DFT results

formula	symmetry	functional	result
AuPdF5	#15	r2SCAN	occupation n_4d per Pd atom 7.9; palladium 4d band centre (filled states only, valence band top at zero) -3.27 eV; occupation n_5d per Au atom 9.2; gold 5d band centre (filled states only, valence band top at zero) -2.34 eV; occupation n_2p per F atom 5.6; fluorine 2p band centre (filled states only, valence band top at zero) -4.35 eV
KAlTe2	I-42d	HSE06+D3	heat of formation -0.86 eV atom⁻¹